Sr3GeO (Imma), neutral O self-interstitial (O_i), supercell of 30 atoms by PBEsol => theoretical widest gap near the Fermi level 0.352 eV, theoretical gap between filled and empty levels 0.352 eV
Sn3PtS5Se3 (Pm) by rVV10 => theoretical widest gap near the Fermi level 0.385 eV, theoretical gap between filled and empty levels 0.385 eV